First-principles data

La2Mg3Pd2Al in Cm, #8 was studied in r2SCAN, where its G equals 29.3 GPa, its elastic modulus equals 75.7 GPa, its lateral contraction ratio ν equals 0.29, its mass per unit volume equals 5.35 g/cm³, its bulk modulus under hydrostatic loading equals 61.2 GPa and its A^U equals 0.81.

kesterite-type Cu2ZnGeS4 was studied in r2SCAN, where its G equals 38 GPa and its elastic modulus equals 98 GPa.

Within r2SCAN, Y3AgSiS7 in P6_3, #173 is found to have a G of 35.3 GPa, an elastic modulus of 91.2 GPa, a lateral contraction ratio ν of 0.29, a mass per unit volume of 4.20 g/cm³, a bulk modulus under hydrostatic loading of 72.5 GPa and an A^U of 0.11.

TaFeAs in Pnma, #62 was studied in r2SCAN, where its G equals 83 GPa.

Ca2Pt2InGe3 in Cm, #8 was studied in r2SCAN, where its G equals 33.7 GPa, its elastic modulus equals 86.8 GPa, its lateral contraction ratio ν equals 0.29, its mass per unit volume equals 8.35 g/cm³, its bulk modulus under hydrostatic loading equals 58.1 GPa and its A^U equals 1.7.

Within r2SCAN, SmLu3O6 in Ia-3 is found to have a G of 70 GPa and an elastic modulus of 183 GPa.

V3MnRu4 in Pmmm, #47 was studied in r2SCAN, where its G equals 104 GPa, its elastic modulus equals 274 GPa, its lateral contraction ratio ν equals 0.32, its mass per unit volume equals 9.46 g/cm³, its bulk modulus under hydrostatic loading equals 247 GPa and its A^U equals 0.19.

Na2SrMnV2O8 in P2_1/c, #14 was studied in r2SCAN+U, where its G equals 37.1 GPa, its elastic modulus equals 95.1 GPa, its lateral contraction ratio ν equals 0.28, its mass per unit volume equals 3.78 g/cm³, its bulk modulus under hydrostatic loading equals 71.3 GPa and its A^U equals 0.15.

In experiments on CdSb6S8I4 (triclinic), the density is 4.86 g/cm³ (calculated from X-ray cell). Within r2SCAN+rVV10, CdSb6S8I4 in P-1 is found to have a G of 10.5 GPa, an elastic modulus of 27.1 GPa, a lateral contraction ratio ν of 0.29, a mass per unit volume of 4.89 g/cm³, a bulk modulus under hydrostatic loading of 21.0 GPa and an A^U of 0.93.

Ca3HfRh4 in P4/mmm, #123 was studied in r2SCAN, where its G equals 41.0 GPa, its elastic modulus equals 107 GPa, its lateral contraction ratio ν equals 0.31, its mass per unit volume equals 7.79 g/cm³, its bulk modulus under hydrostatic loading equals 93.5 GPa and its A^U equals 0.10.

Within r2SCAN, LaYSi3 in Cmcm is found to have a G of 57.6 GPa, an elastic modulus of 143 GPa, a lateral contraction ratio ν of 0.24, a mass per unit volume of 4.80 g/cm³, a bulk modulus under hydrostatic loading of 90.4 GPa and an A^U of 0.44.

Experimentally, K2Si4O9 (amorphous) has a shear modulus of 19.35 GPa and a Young's modulus of 48 GPa. Within r2SCAN, K2Si4O9 in P6_3/m, #176 is found to have a G of 65 GPa and an elastic modulus of 160 GPa.

CaIn2Ge2 in P-3m1, #164 was studied in r2SCAN, where its G equals 30.6 GPa, its elastic modulus equals 76.5 GPa, its lateral contraction ratio ν equals 0.25, its mass per unit volume equals 5.50 g/cm³, its bulk modulus under hydrostatic loading equals 50.1 GPa and its A^U equals 0.16.

C4H8N2O2S in P-1, #2 was studied in r2SCAN+rVV10, where its G equals 4.6 GPa, its elastic modulus equals 12.6 GPa, its lateral contraction ratio ν equals 0.35, its mass per unit volume equals 1.59 g/cm³, its bulk modulus under hydrostatic loading equals 13.5 GPa and its A^U equals 5.3.

Within r2SCAN+rVV10, Pd5SnSe2 in I4/mmm, #139 is found to have a G of 35.5 GPa, an elastic modulus of 89.5 GPa, a lateral contraction ratio ν of 0.26, a mass per unit volume of 9.32 g/cm³, a bulk modulus under hydrostatic loading of 55.7 GPa and an A^U of 1.0.

Nb8PdGe2Sb4 in I-42m was studied in r2SCAN, where its G equals 76.5 GPa, its elastic modulus equals 198 GPa, its lateral contraction ratio ν equals 0.29, its mass per unit volume equals 8.82 g/cm³, its bulk modulus under hydrostatic loading equals 160 GPa and its A^U equals 0.10.

Ni3Au2In2 in R-3m was studied in r2SCAN, where its G equals 28.8 GPa, its elastic modulus equals 80.7 GPa, its lateral contraction ratio ν equals 0.40, its mass per unit volume equals 12.1 g/cm³, its bulk modulus under hydrostatic loading equals 135 GPa and its A^U equals 0.90.

La4P3F in Cmmm, #65 was studied in r2SCAN+rVV10, where its G equals 40.4 GPa, its elastic modulus equals 102 GPa, its lateral contraction ratio ν equals 0.26, its mass per unit volume equals 5.44 g/cm³, its bulk modulus under hydrostatic loading equals 70.5 GPa and its A^U equals 0.66.

Mg4AuIn3 in P4/mmm, #123 was studied in r2SCAN, where its G equals 12.8 GPa, its elastic modulus equals 35.4 GPa, its lateral contraction ratio ν equals 0.39, its mass per unit volume equals 6.17 g/cm³, its bulk modulus under hydrostatic loading equals 52.4 GPa and its A^U equals 3.2.

Mg3SeS2 in P-3m1, #164 was studied in r2SCAN, where its G equals 53 GPa and its elastic modulus equals 129 GPa.

Within r2SCAN+rVV10, SrAl2Te4 in I422, #97 is found to have a G of 18.1 GPa, an elastic modulus of 45.0 GPa, a lateral contraction ratio ν of 0.24, a mass per unit volume of 4.69 g/cm³, a bulk modulus under hydrostatic loading of 28.4 GPa and an A^U of 0.72.

BaMgP in P4/nmm was studied in r2SCAN+rVV10, where its G equals 17.6 GPa, its elastic modulus equals 44.5 GPa, its lateral contraction ratio ν equals 0.26, its mass per unit volume equals 3.46 g/cm³, its bulk modulus under hydrostatic loading equals 30.3 GPa and its A^U equals 1.7.

CaMg2VF8 in Cmmm was studied in r2SCAN+U, where its G equals 38.3 GPa, its elastic modulus equals 101 GPa, its lateral contraction ratio ν equals 0.32, its mass per unit volume equals 3.24 g/cm³, its bulk modulus under hydrostatic loading equals 95.5 GPa and its A^U equals 2.9.

Within r2SCAN+rVV10, CsTi3Sb4Te in P6/mmm is found to have a G of 18 GPa and an elastic modulus of 45 GPa.

ZnFeRhO4 in Imma, #74 was studied in r2SCAN+U, where its G equals 62 GPa and its elastic modulus equals 167 GPa.

AgCrSe2 in R3m, #160 was studied in r2SCAN+rVV10, where its G equals 25 GPa and its elastic modulus equals 68 GPa.

Ba7SrPd3 in Cm, #8 was studied in r2SCAN+rVV10, where its G equals 5.5 GPa, its elastic modulus equals 14.6 GPa, its lateral contraction ratio ν equals 0.31, its mass per unit volume equals 4.31 g/cm³, its bulk modulus under hydrostatic loading equals 12.9 GPa and its A^U equals 3.0.

Within r2SCAN, MgTiNi4 in F-43m, #216 is found to have a G of 82.4 GPa, an elastic modulus of 213 GPa, a lateral contraction ratio ν of 0.29, a mass per unit volume of 6.87 g/cm³, a bulk modulus under hydrostatic loading of 173 GPa and an A^U of 0.31.

CoNi3Be4 in Cmmm, #65 was studied in r2SCAN, where its G equals 140 GPa and its elastic modulus equals 343 GPa.

Zr4Al2S in R-3m was studied in r2SCAN, where its G equals 56 GPa and its elastic modulus equals 142 GPa.

Na7O3(OH) in R3m, #160 was studied in r2SCAN+rVV10, where its G equals 23 GPa and its elastic modulus equals 59 GPa.

Y2AgAl3 in Cm, #8 was studied in r2SCAN, where its G equals 52.5 GPa, its elastic modulus equals 129 GPa, its lateral contraction ratio ν equals 0.23, its mass per unit volume equals 4.75 g/cm³, its bulk modulus under hydrostatic loading equals 80.2 GPa and its A^U equals 0.16.